Compound	Space group	Theory	Electron effective mass [m_e]
3R-WS2	R3m	r2SCAN meta-GGA	0.57